DFT results

| formula | space group | system | functional | result |
|---|---|---|---|---|
| Ca4CuAl3 | Pmm2 | - | r2SCAN | free-carrier plasma energy without interband screening 3.72 eV; unscreened plasma energy (minimum over polarisation directions) 1.33 eV; lowest plasmon energy 11.41 eV; Q_LSP (−ε′/ε″) at 633 nm 0.66; opaque-surface solar absorptance α_sol 35 %; luminous transmittance T_lum for a 10 nm thin film 40 % |
| Mg2CdBr6 | C2/m | - | PBEsol+D3(BJ) | average electron effective mass 0.36 m_0 |
| Ca5Bi6NiO12Cl6 | Pm | - | r2SCAN+rVV10 | average volume per atom 19.1 Å³ per atom |
| C15H17Cl2NO2 | P-1 | - | r2SCAN+rVV10 | N-site V_zz -10.9 ×10²¹ V/m²; N quadrupolar asymmetry parameter η_Q 0.05; absolute value of the nuclear quadrupole coupling constant of nitrogen 5.38 MHz; highest-frequency N NQR line 4.11 MHz |
| CaPd2Zn2 | I4/mmm | - | r2SCAN | free-carrier plasma energy without interband screening 4.83 eV; unscreened plasma energy (minimum over polarisation directions) 4.53 eV; lowest plasmon energy 9.68 eV; Q_LSP (−ε′/ε″) at 633 nm 0.87; opaque-surface solar absorptance α_sol 30 %; luminous transmittance T_lum for a 10 nm thin film 35 % |
| BaNiGa3 | I4mm | - | r2SCAN | average partial charge on barium by Bader partitioning 1.19 e; average partial charge on nickel by Bader partitioning -0.56 e; average partial charge on gallium by Bader partitioning -0.21 e |
| MnP-type NiSi | - | - | MS2 | stiffness matrix element C33 251 GPa; stiffness matrix element C44 118 GPa; stiffness matrix element C66 143 GPa |
| Ba3YSb3 | C2/c | neutral Y vacancy, 28-atom cell | r2SCAN | theoretical max. energy gap near E_F 0.722 eV; theoretical energy gap between occupied and unoccupied states 0.000 eV |
| Mg5Te4S | I-4m2 | neutral Mg vacancy, site 4e at 0 0 0.39, Mg-rich | r2SCAN+rVV10 | change in total magnetization 0.0 μ_B |
| MgZrTa2O8 | P2 | neutral O vacancy (site 1 of 4), 24-atom cell, from the pure elements | r2SCAN+D3(BJ) | ΔE_f 7.13 eV |
| CaMgAsCl | R-3m | - | r2SCAN+rVV10 | hull distance 20 meV/atom; cohesive energy (E_coh) 3.84 eV per atom; ρ_calc 2.98 g cm⁻³ |
| Sc6In2O | Fm-3m | (311) face | r2SCAN | work function Φ 3.47 eV |
| La2Cu3Zn2 | C2/m | - | r2SCAN | La-site V_zz -2.21 ×10²¹ V/m²; La quadrupolar asymmetry parameter η_Q 0.39; absolute value of the nuclear quadrupole coupling constant of lanthanum 11.0 MHz; highest-frequency La NQR line 2.32 MHz; Zn-site V_zz 5.57 ×10²¹ V/m²; Zn quadrupolar asymmetry parameter η_Q 0.64 |
| CsCuHfTe3 | P21/m | - | r2SCAN+rVV10 | Cs-site V_zz -6.50 ×10²¹ V/m²; Cs quadrupolar asymmetry parameter η_Q 0.42; absolute value of the nuclear quadrupole coupling constant of cesium 0.539 MHz; highest-frequency Cs NQR line 0.113 MHz; Cu-site V_zz 2.08 ×10²¹ V/m²; Cu quadrupolar asymmetry parameter η_Q 0.00 |
| La2Ru | Pnma | - | r2SCAN | Ru-site V_zz -2.52 ×10²¹ V/m²; Ru quadrupolar asymmetry parameter η_Q 0.07; absolute value of the nuclear quadrupole coupling constant of ruthenium 28.1 MHz; highest-frequency Ru NQR line 8.41 MHz |
| InGa2 | I4/mmm | - | r2SCAN | σ_abs/V for a small spherical nanoparticle in water at λ = 400–700 nm 2.5 μm²/μm³; σ_abs/V for a small spherical nanoparticle in water at λ = 700–1350 nm 0.82 μm²/μm³ |